Simulation summary

| crystal | space group | method | result |
|---|---|---|---|
| Ti3Ga | Pmmn | DFT (r2SCAN) | mean Ti Bader volume 14.2 Å³; mean Ga Bader volume 22.6 Å³ |
| orthorhombic Sc5Pd6Ag | Immm, orthorhombic | DFT (r2SCAN) | mean Sc Bader volume 10.6 Å³; mean Pd Bader volume 22.9 Å³; mean Ag Bader volume 19.2 Å³ |
| tetragonal Rb2KHg2F7 | I4/mmm, tetragonal | DFT (r2SCAN) | mean Rb Bader volume 27.1 Å³; mean K Bader volume 22.1 Å³; mean Hg Bader volume 17.3 Å³; mean F Bader volume 16.9 Å³ |
| triclinic CuAuSn3 | P-1, triclinic | DFT (r2SCAN) | mean Cu Bader volume 14.9 Å³; mean Au Bader volume 24.2 Å³; mean Sn Bader volume 23.1 Å³ |